DFT results

compound; symmetry; system; theory; remark; result
NdRuSi; P4/nmm, no. 129; -; DFT (r2SCAN); -; "energy above hull 0.0 meV/atom; states at Fermi level 0.69 per eV per atom; unenhanced Sommerfeld coefficient 4.89 mJ/(mol K²); density 7.34 g/cm³"
VSn2Se6; R-3, no. 148; two-dimensional structure, thickness 1 layer; PBEsol+DMFT; not the ground state; electronic heat capacity coefficient γ 11.907 mJ/(mol K²)
PdGaSn; F-43m, no. 216; -; DFT (r2SCAN); -; "energy above hull 48 meV/atom; cohesive energy 3.79 eV/atom; states at Fermi level 0.33 per eV per atom; unenhanced Sommerfeld coefficient 2.31 mJ/(mol K²); density 8.19 g/cm³; formation energy with spin-orbit coupling -0.386 eV/atom"
La6Ga2NO; Fm-3m, no. 225; -; DFT (r2SCAN); -; "lowest optical phonon at the zone centre (negative if imaginary) 29.41 cm⁻¹; mean linear thermal expansion coefficient at 300 K 9.507 10⁻⁶/K; mean Grüneisen parameter at 300 K 1.312; heat capacity at constant pressure at 300 K 242.1 J/(mol K); entropy at 298.15 K 410.8 J/(mol K)"
TiSnSe4; P2/m, no. 10; -; r2SCAN+rVV10; -; "energy above hull 69 meV/atom; cohesive energy 4.00 eV/atom; states at Fermi level 0.27 per eV per atom; unenhanced Sommerfeld coefficient 3.84 mJ/(mol K²); density 5.41 g/cm³; formation energy with spin-orbit coupling -0.803 eV/atom"
BaAg5Sn2; Immm, no. 71; -; DFT (r2SCAN); -; "energy above hull 95 meV/atom; cohesive energy 3.04 eV/atom; states at Fermi level 0.35 per eV per atom; unenhanced Sommerfeld coefficient 6.56 mJ/(mol K²); density 7.93 g/cm³; formation energy with spin-orbit coupling -0.174 eV/atom"
Ru3Rh3Pt; P63/m, no. 176; -; DFT (r2SCAN); -; "energy above hull 55 meV/atom; cohesive energy 5.81 eV/atom; states at Fermi level 1.23 per eV per atom; unenhanced Sommerfeld coefficient 20.30 mJ/(mol K²); density 13.82 g/cm³; formation energy with spin-orbit coupling 0.026 eV/atom"
CaYSe2; P4/mmm, no. 123; -; DFT-PBEsol; -; entropy at 298.15 K 139.20 J/(mol K)